## KMnF3 (cubic perovskite, Murnaghan equation of state fit, 298 K)
Measured results
bulk modulus: 64 GPa

## CaO (6-coordinated)
Measured results
bulk modulus: 116 GPa

## FeOOH (Pnma, powder, goethite, 298 K)
Measured results
bulk modulus: 129 GPa

## CaO (adiabatic, isotropic average, 900 K)
Measured results
bulk modulus: 103.3 GPa

## NaCl
Measured results
bulk modulus: 25 GPa

## NaF (Fm-3m, rock salt, isothermal, from single-crystal elastic constants, 298 K)
Measured results
bulk modulus: 46.26 GPa

## SrF2 (Fm-3m, fluorite, mean cation polyhedral modulus, equals crystal's by symmetry)
Measured results
bulk modulus: 70 GPa